[r²SCAN with HSE06 band edges] In3PO4 [P63], O self-interstitial (O_{i}) (remark: further charges may be stable): (0/-) level relative to the valence band maximum = 0.53 eV, (0/-) level's depth below the conduction band minimum = 0.65 eV, (-/2-) level relative to the valence band maximum = 0.59 eV, (-/2-) level's depth below the conduction band minimum = 0.60 eV
[r²SCAN with HSE06 band edges] RbLaW2O8 [C2/m], F on O's site, site 4i at 0.08 0 0.91: (+/0) level relative to the valence band maximum = 4.20 eV, (+/0) level's depth below the conduction band minimum = 0.99 eV, (0/-) level relative to the valence band maximum = 4.22 eV, (0/-) level's depth below the conduction band minimum = 0.98 eV
[PBE0] α-alumina [R-3c], N-N pair (N_{O}–N_{O}): (2+/+) level relative to the valence band maximum = 2.49 eV, (+/0) level relative to the valence band maximum = 2.72 eV, (0/-) level relative to the valence band maximum = 3.98 eV, (-/2-) level relative to the valence band maximum = 4.08 eV
[r²SCAN with HSE06 band edges] Cu2MgSiS4 [I-42m], vacant Cu site (Va_{Cu}): (0/-) level relative to the valence band maximum = 0.22 eV, (0/-) level's depth below the conduction band minimum = 2.75 eV
[HSE06 hybrid DFT] BaLaAgSe2S [Cmcm], N replacing S (N_{S}): (0/-) level relative to the valence band maximum = 0.46 eV, (0/-) level's depth below the conduction band minimum = 1.85 eV
[DD-RSH-CAM] NbRhGe [F-43m], As replacing Ge (As_{Ge}) (remark: further charges may be stable): (+/0) level relative to the valence band maximum = 1.06 eV, (+/0) level's depth below the conduction band minimum = 0.00 eV
[r²SCAN with HSE06 band edges] PZT 20/80 (Pb5ZrTi4O15) [Cmm2], Zr on the Ti site (Zr_{Ti}), Wyckoff position 4e at (0, 0.3, 0.45) (remark: further charges may be stable): (2+/0) level relative to the valence band maximum = 0.01 eV, (2+/0) level's depth below the conduction band minimum = 3.20 eV
[r²SCAN with HSE06 band edges] high-temperature yttrium borohydride, Si replacing B (Si_{B}): (+/0) level relative to the valence band maximum = 4.71 eV, (+/0) level's depth below the conduction band minimum = 1.18 eV, (0/-) level relative to the valence band maximum = 5.08 eV, (0/-) level's depth below the conduction band minimum = 0.81 eV
[HSE06 hybrid DFT] Ru2HfSi [Fm-3m], In replacing Si (In_{Si}): (0/-) level relative to the valence band maximum = 0.00 eV, (0/-) level's depth below the conduction band minimum = 0.84 eV
[HSE06 hybrid DFT] InGaO3 [R-3], F replacing O (F_{O}): (+/0) level relative to the valence band maximum = 3.40 eV, (+/0) level's depth below the conduction band minimum = 0.02 eV
[r²SCAN+rVV10 with HSE06 band edges] CdZnTe2 [P3m1], Fe on Zn's site: (+/0) level relative to the valence band maximum = 0.20 eV, (+/0) level's depth below the conduction band minimum = 1.49 eV, (0/-) level relative to the valence band maximum = 1.42 eV, (0/-) level's depth below the conduction band minimum = 0.27 eV
[HSE06 hybrid DFT] α-Ga4GeO8 [C2/m], interstitial H: (+/-) level relative to the valence band maximum = 4.03 eV, (+/-) level's depth below the conduction band minimum = 0.23 eV
[r²SCAN with HSE06 band edges] BaZn(BO3)F [P-6], H interstitial (H_{i}): (+/-) level relative to the valence band maximum = 3.24 eV, (+/-) level's depth below the conduction band minimum = 2.23 eV
[HSE06 hybrid DFT] Cs2LiScCl6 [R-3m], O on Cl's site, site 18h at 0.16 0.84 0.04 (remark: further charges may be stable): (+/-) level relative to the valence band maximum = 1.69 eV, (+/-) level's depth below the conduction band minimum = 3.73 eV
[r²SCAN with HSE06 band edges] Zn3SeS2 [Cc], interstitial H: (+/-) level relative to the valence band maximum = 1.87 eV, (+/-) level's depth below the conduction band minimum = 1.11 eV
[DD-RSH-CAM] CaWO4 [I41/a], Ca on W's site (remark: further charges may be stable): (4+/2+) level relative to the valence band maximum = 2.07 eV, (4+/2+) level's depth below the conduction band minimum = 5.27 eV, (2+/+) level relative to the valence band maximum = 2.49 eV, (2+/+) level's depth below the conduction band minimum = 4.85 eV, (+/0) level relative to the valence band maximum = 2.95 eV, (+/0) level's depth below the conduction band minimum = 4.39 eV